{"formula": "CoRhIr₂", "sg": "I4̄m2, no. 119", "xc": "r²SCAN", "energy above the convex hull [meV atom⁻¹]": 22, "cohesive energy (E_coh) [eV per atom]": 6.10, "density of states at the Fermi energy [per eV per atom]": 0.93, "bare linear specific-heat coefficient γ_b [mJ/(mol K²)]": 8.76, "density ρ [g/cm3]": 16.93, "formation energy per atom including spin-orbit coupling [eV per atom]": -0.006}
{"formula": "MgRhAl₁₁", "sg": "C2/m, no. 12", "xc": "r²SCAN", "energy above the convex hull [meV atom⁻¹]": 89, "cohesive energy (E_coh) [eV per atom]": 3.72, "density of states at the Fermi energy [per eV per atom]": 0.38, "bare linear specific-heat coefficient γ_b [mJ/(mol K²)]": 11.6, "density ρ [g/cm3]": 3.28}